Zr$_3$RhIrIn$_3$ in P$\bar{6}$
functional: r2SCAN
unscreened free-carrier plasma energy ħω_p: 3.45 eV
smallest principal Drude plasma energy ħω_p: 2.39 eV
ħω of the lowest plasmon: 14.56 eV
solar absorptance of an opaque sample: 41 %
visible light transmission (VLT) through a 10 nm film: 19 %
bandwidth of hyperbolic dispersion: 0.00 eV

CsVSe$_3$ in C222$_1$
functional: r2SCAN+rVV10
unscreened free-carrier plasma energy ħω_p: 1.50 eV
smallest principal Drude plasma energy ħω_p: 0.62 eV
ħω of the lowest plasmon: 12.56 eV
solar absorptance of an opaque sample: 68 %
visible light transmission (VLT) through a 10 nm film: 54 %
bandwidth of hyperbolic dispersion: 0.30 eV

Au2Ga3Al in P-4m2
functional: r2SCAN
unscreened free-carrier plasma energy ħω_p: 7.48 eV
smallest principal Drude plasma energy ħω_p: 7.26 eV
ħω of the lowest plasmon: 14.83 eV
−ε$_1$/ε$_2$ at 633 nm: 0.35
solar absorptance of an opaque sample: 28 %
visible light transmission (VLT) through a 10 nm film: 24 %

Y$_2$Zn$_2$Al$_3$ in Cmcm
functional: r2SCAN
unscreened free-carrier plasma energy ħω_p: 3.31 eV
smallest principal Drude plasma energy ħω_p: 2.50 eV
ħω of the lowest plasmon: 13.70 eV
solar absorptance of an opaque sample: 43 %
visible light transmission (VLT) through a 10 nm film: 18 %
bandwidth of hyperbolic dispersion: 0.00 eV